We ran r2SCAN meta-GGA on Mg6Pd3Ag [P21/m] and found that its formation enthalpy is -0.48 eV/atom.

When Zr2S3 [C2/m] is calculated with r2SCAN meta-GGA, the number of 4d electrons per zirconium atom in filled states is 2.9, the number of 3p electrons per sulfur atom in filled states is 4.6 and the S 3p-band center vs. EF (occupied states) is -4.48 eV.